[r2SCAN] CoY4Si2 (P-6): volume = 23.2 Å³/atom